Calculated properties

We ran r2SCAN on YNbSi in #129 and found that its V_zz(Si) is -0.27 ×10²¹ V/m² and its silicon electric field gradient (EFG) asymmetry parameter is 0.00.
We ran HSE06+SOC on a MgSe0.125Te0.875/CdSe0.375Te0.625 heterostructure grown on MgTe(110) and found that its E_c(CdSe0.375Te0.625) - E_c(MgSe0.125Te0.875) is -1.182 eV, its E_v(MgSe0.125Te0.875) - E_v(CdSe0.375Te0.625) is -0.540 eV, its computed band gap E_g of MgSe0.125Te0.875 is 2.784 eV and its computed band gap E_g of CdSe0.375Te0.625 is 1.061 eV.
We ran r²SCAN with HSE06's shift on amorphous ZrO2-HfO2-Sc2O3 (molar ratio 50.3:42.8:7) (remark: a learned potential made the glass) and found that its computed Tauc gap is 5.236 eV and its refractive index at 633 nm is 2.140.
When BaCa2MgSi2O8 in P-3m1 is calculated with r²SCAN shifted to the HSE06 gap, the direct absorption onset at α = 1 μm⁻¹ is 6.94 eV, the computed energy difference ΔE (absorption onset minus band gap) is 0.35 eV, the direct absorption onset at α = 10 μm⁻¹ is 7.36 eV, the α at 589 nm (direct transitions only) is 0.00 per μm and the ideal solar cell efficiency η (thickness L = 0.5 μm, direct absorption) is 0.0 %.
When Li3Lu2ScTe6 in #162 is calculated with MACE-MPA-0 (machine-learned potential), the v_t (polycrystal) is 1.857 km s⁻¹ and the Debye temperature from elastic constants is 204.1 K.
We ran PBEsol on Sc2Cu3Zn in #164 and found that its compression modulus is 106 GPa.
We ran r²SCAN+rVV10 on PtHI in #40 and found that its mean Pt Bader volume is 22.5 Å3, its mean H Bader volume is 4.6 Å3 and its mean I Bader volume is 36.9 Å3.
When NiRhAs in P4/nmm is calculated with r2SCAN, the rms displacement of Ni along c at 298 K is 0.078 Å, the rms displacement of Ni perpendicular to c at 298 K is 0.070 Å, the rms displacement of Rh along c at 298 K is 0.064 Å, the rms displacement of Rh perpendicular to c at 298 K is 0.081 Å, the rms displacement of As along c at 298 K is 0.059 Å and the rms displacement of As perpendicular to c at 298 K is 0.071 Å.
We ran r²SCAN+SOC on holes in Cs2PdAs2 in Cmcm (remark: The undoped crystal's own electrons and holes change the coefficient by 10 μV/K or more up to 10¹⁹ per cm³ at 900 K, and the second set's often at heavier doping and lower temperature too. Those values hang on the gap, and on giving electrons and holes the same relaxation time. r2SCAN usually makes a gap too narrow. HSE06 gives these bands a gap of 1.40 eV) and found that its Seebeck coefficient S at T = 900 K and doping concentration 1e+18 cm⁻³ is 63 μV K⁻¹, its Seebeck coefficient S at T = 900 K and doping concentration 1e+19 cm⁻³ is 529 μV K⁻¹, its Seebeck coefficient S at T = 900 K and doping concentration 1e+20 cm⁻³ is 366 μV K⁻¹ and its Seebeck coefficient S at T = 900 K and doping concentration 1e+21 cm⁻³ is 168 μV K⁻¹.
When a missing P atom in LiTlHPO3 in #5 is calculated with r²SCAN+rVV10 with HSE06 band edges, the zero-phonon line energy E_ZPL for capture of an electron by the defect with charge 0 is 3.07 eV, the lattice relaxation energy for electron capture by the 0 charge state is 1.83 eV, the PL band maximum ħω_max for radiative capture of a CBM electron in charge state 0 is 1.24 eV and the FWHM at 300 K of the luminescence from electron capture by a centre of charge 0 is 0.93 eV.
When Sr2Cu(AsO4)2 in #12 is calculated with r²SCAN+U, the compression modulus is 64 GPa.
We ran r²SCAN+rVV10 on C6H4N4O2Zn in #19 and found that its convex hull distance ΔE_hull is 269 meV per atom, its atomisation energy per atom is 5.04 eV atom⁻¹ and its crystallographic density D_x is 2.06 g/cm3.